Simulation summary

At the DFT-r2SCAN level, cubic AuZr₃N (Pm3̄m, #221) shows a conventional cell volume (5 atoms) of 87.85 Å³.

According to DFT-r2SCAN, rhombohedral Be₃YO₃F₃ (R3, #146) has a unit cell volume (hexagonal axes, Z = 3) of 302.7 Å³.

At the DFT-r2SCAN level, rhombohedral TaTiCN (R3̄m, #166) shows a cell volume V (hexagonal axes, Z = 6) of 249.8 Å³ and a volume per atom of 10.41 Å³.

According to DFT-r2SCAN, tetragonal GaCu₅Pd₂ (P4/mmm, #123) has a volume of the unit cell (Z = 1) of 101.3 Å³.

At the PET-OMAD-S+D3(BJ) (machine-learned potential) level, rhombohedral Au₃Na₂KAsP (R3m, #160) shows a unit-cell volume (hexagonal axes, 24 atoms) of 516.5 Å³.

According to DFT-PBEsol, cubic Al₂Ge₂O₇ (Fd3̄m, #227) has a cell volume of 817.8 Å³ and a number of atoms in the cell of 88.

According to DFT-r2SCAN, D019 Ti3In (P63/mmc) has a cell volume V of 143.8 Å³ and a number of formula units Z of 2.

At the CHGNet 0.3.0 (machine-learned potential) level, tetragonal WMoO₆ (P4mm, #99) shows a unit cell volume of 116.0 Å³ and a number of formula units Z of 1.